Calculated properties

Q: What does PBEsol give for K2HfCu2S4 in C2/m?
A: The cell volume V is 358.1 Å³ and the number of atoms in the cell is 18.

Task: estimate the PBEsol result for InAlTe3 in R3c.
Answer: cell volume V (hexagonal axes) 869.9 Å³ and number of atoms in the cell 30

Task: estimate the HSE06 result for Cd2Hg2SeS3 in C2, No. 5.
Answer: cell volume V 425.0 Å³ and number of formula units Z 2

Task: estimate the PBE+U result for EuPdTl in Pnma, No. 62.
Answer: cell volume V 308.3 Å³ and number of atoms in the cell 12

Q: What does PET-MAD-S 1.6 (machine-learned potential) give for CaRuAsF in P4/nmm?
A: The cell volume V is 133.7 Å³ and the number of atoms in the cell is 8.

Q: What does LDA give for half-Heusler HfCoBi?
A: The cell volume V (Z = 4) is 221.9 Å³.

Task: estimate the r²SCAN result for Sr2IrGa in Amm2.
Answer: cell volume V 226.7 Å³, number of formula units Z 2 and volume per atom 28.34 Å³

Q: What does MACE-MPA-0 (machine-learned potential) give for ZrAgGe2 in P4/nmm, No. 129?
A: The cell volume V is 145.8 Å³ and the number of formula units Z is 2.

Task: estimate the PET-MAD-S 1.6 (machine-learned potential) result for Ni2AuSn in Cmcm.
Answer: cell volume V (16 atoms) 231.3 Å³

Q: What does r²SCAN give for PtNi3 in R-3m, No. 166?
A: The cell volume V (hexagonal axes, 12 atoms) is 145.9 Å³.

Q: What does r²SCAN+rVV10 give for BeCdGe2As4 in I-4?
A: The cell volume V (Z = 2) is 354.9 Å³.

Task: estimate the r²SCAN+rVV10 result for C13H16BNO2 in C2/c, No. 15.
Answer: cell volume V 1239 Å³ and number of atoms in the cell 132

Q: What does HSE03 give for Ba3Mg3In2Ga in P-62m, No. 189?
A: The cell volume V (9 atoms) is 296.9 Å³.

Task: estimate the PBEsol+U result for HgZn3Se2Te2 in P3m1, No. 156.
Answer: cell volume V (8 atoms) 209.2 Å³

Task: estimate the rev-vdW-DF2 result for (HF)3(NF3) in R3.
Answer: cell volume V (hexagonal axes, Z = 3) 369.0 Å³

Q: What does r²SCAN give for CrSb2S4Br in C2/m, No. 12?
A: The cell volume V (Z = 2) is 384.0 Å³.

Q: What does PBEsol give for PtCu2Ag3 in Cm, No. 8?
A: The cell volume V is 174.9 Å³ and the number of formula units Z is 2.

Q: What does r²SCAN give for Nb2Mn3Al in P63/mmc, No. 194?
A: The cell volume V is 177.4 Å³ and the number of atoms in the cell is 12.

Task: estimate the PET-OMat-S (machine-learned potential) result for W2Co3Pt4 in C2/m.
Answer: cell volume V (18 atoms) 251.7 Å³

Q: What does r²SCAN+D3(BJ) give for Mo2ReSSe5 in Cm, No. 8?
A: The cell volume V (18 atoms) is 357.0 Å³ and the volume per atom is 19.83 Å³.

Task: estimate the r²SCAN result for Ga5PAs4 in R3m.
Answer: cell volume V (hexagonal axes) 666.9 Å³ and number of formula units Z 3

Task: estimate the TM result for ScNb2Zn6 in P6/mmm, No. 191.
Answer: cell volume V 138.9 Å³, number of atoms in the cell 9 and volume per atom 15.43 Å³

Q: What does r²SCAN+rVV10 give for ZnGa2Te4 in I-42m?
A: The cell volume V is 419.2 Å³ and the number of atoms in the cell is 14.

Task: estimate the r²SCAN+rVV10 result for Sn2In2STe4 in P-3m1.
Answer: cell volume V 269.8 Å³ and number of atoms in the cell 9

Task: estimate the PBE result for Ta3GeO8 in I-42m, No. 121.
Answer: cell volume V 278.6 Å³, number of formula units Z 2 and volume per atom 11.61 Å³

Q: What does vdW-DF3-opt2 give for HgGa2Se2 in R-3m, No. 166?
A: The cell volume V (hexagonal axes) is 405.8 Å³, the number of atoms in the cell is 15 and the volume per atom is 27.05 Å³.

Q: What does OFR2 give for ScAlGe in I4/mmm, No. 139?
A: The cell volume V (Z = 4) is 211.6 Å³.

Task: estimate the AM05 result for K3Nb2AsSe11 in Cc, No. 9.
Answer: cell volume V (68 atoms) 1955 Å³ and volume per atom 28.75 Å³

Q: What does PBEsol give for K2TlInCl8 in I-4, No. 82?
A: The cell volume V is 717.9 Å³ and the number of formula units Z is 2.

Q: What does r²SCAN give for CdZn4Se5 in I-4, No. 82?
A: The cell volume V is 476.6 Å³, the number of formula units Z is 2 and the volume per atom is 23.83 Å³.

Q: What does OFR2 give for AuCu2Ag in P4/mmm, No. 123?
A: The cell volume V (Z = 1) is 56.64 Å³.

Task: estimate the PET-OMat-S (machine-learned potential) result for In4N2PBi in P3m1, No. 156.
Answer: cell volume V (8 atoms) 183.5 Å³